Calculated properties

Crystal; Space group; Case; Method; Result
Rb2TaBr4F2; C2/m; -; HSE06 hybrid DFT; calculated band gap 2.5 eV
Cu2Al3; P-3m1, No. 164; under biaxial strain of -2% in the (0001) plane; WC; density of states within about 0.2 eV of the Fermi level 0.237 states/eV per atom